When monoclinic Sc-Zr-Ti compound ScZr4Ti [C2/c, #15] is calculated with r²SCAN, the states at the Fermi level is 1.06 per eV per atom.
We ran r²SCAN on ScTlGeBr6 [P312] (remark: doubtful) and found that its electron effective mass is 3.06 m_e.
We ran r2SCAN+U on Rb3SrMn2F9 [P-3m1] and found that its volume is 17 Å³/atom.
We ran r2SCAN+rVV10 on monoclinic TlPtH2Cl8 [C2/m, #12] and found that its field gradient Vzz (Tl) is -18.3 ×10²¹ V/m², its field gradient's asymmetry (Tl) is 0.62, its field gradient Vzz (H) is 1.53 ×10²¹ V/m², its field gradient's asymmetry (H) is 0.07, its quadrupole coupling size (H) is 0.106 MHz and its highest NQR line (H) is 0.081 MHz.
We ran r2SCAN+rVV10 on the (10-11) surface of BaCa2Se3 [P-3m1] (ending in half a plane of Se over Ca, Se and Ba) and found that its filled surface states above valence top is 0.25 eV and its tensile surface stress averaged over directions is 0.2 N/m.
When CaAg3In2 [Cmcm] is calculated with r²SCAN, the quadrupole coupling size (In) is 133 MHz and the highest NQR line (In) is 20.5 MHz.
We ran r2SCAN+rVV10 on CuI(100) (F-43m) on InP(100) (F-43m), coincidence cell 2 and found that its shortest distance across is 2.19 Å.
We ran r2SCAN+rVV10 on P63/mmc CuAlO2(10-10) on Fm-3m MgO(100) and found that its work of separation is 1.14 J/m², its shortest distance across is 1.94 Å and its interface dipole is 1.80 eV.